Calculated properties

La2Mo2O7 (space group Pnnm) / r2SCAN+U / bulk modulus 128 GPa